monoclinic PdAu₃Zn₂ (C2/m); r2SCAN; energy above hull (E_hull): 60 meV per atom; cohesive energy Ec: 3.12 eV/atom; density of states at the Fermi level: 0.28 per eV per atom; bare Sommerfeld coefficient: 4.02 mJ/(mol K²); theoretical density: 13.94 g/cm^3; formation enthalpy with spin-orbit coupling: -0.244 eV/atom
Y3IrS2 (I4/mmm); r2SCAN; energy above hull (E_hull): 55 meV per atom; cohesive energy Ec: 5.99 eV/atom; density of states at the Fermi level: 0.63 per eV per atom; bare Sommerfeld coefficient: 8.94 mJ/(mol K²); theoretical density: 6.48 g/cm^3; formation enthalpy with spin-orbit coupling: -1.743 eV/atom
tetragonal Ca₂Pd₃AuAl₄ (P-4m2); r2SCAN; energy above hull (E_hull): 80 meV per atom; cohesive energy Ec: 4.19 eV/atom; density of states at the Fermi level: 0.47 per eV per atom; bare Sommerfeld coefficient: 11.2 mJ/(mol K²); theoretical density: 6.07 g/cm^3; formation enthalpy with spin-orbit coupling: -0.766 eV/atom
PdPtH6 (R-3); PBEsol+DMFT; γ: 2.360 mJ/(mol K²)
cubic Zr₆Pt₇Al₁₆ (Fm-3m); r2SCAN; entropy of lattice vibrations at 50 K: 67 J/(mol K); entropy of lattice vibrations at 100 K: 241 J/(mol K); entropy of lattice vibrations at 200 K: 568 J/(mol K); entropy of lattice vibrations at 298 K: 815 J/(mol K); entropy of lattice vibrations at 600 K: 1290 J/(mol K); entropy of lattice vibrations at 1000 K: 1653 J/(mol K)
h-TiAl₂, shear strain of +4.5% between the [001] and [010] directions; PBEsol+DMFT; γ: 3.198 mJ/(mol K²)
tetragonal Ni₂PdCu (P4/mmm); r2SCAN; energy above hull (E_hull): 96 meV per atom; cohesive energy Ec: 4.29 eV/atom; density of states at the Fermi level: 0.74 per eV per atom; bare Sommerfeld coefficient: 7.00 mJ/(mol K²); theoretical density: 9.99 g/cm^3
tetragonal Sc₂ZrAg (P4/mmm); r2SCAN; energy above hull (E_hull): 29 meV per atom; cohesive energy Ec: 4.27 eV/atom; density of states at the Fermi level: 1.00 per eV per atom; bare Sommerfeld coefficient: 9.48 mJ/(mol K²); theoretical density: 5.49 g/cm^3